Computed values

Within HSE06+D3(BJ), Zr4Se7S (Cm) is found to have a volume of 23.9 Å³/atom.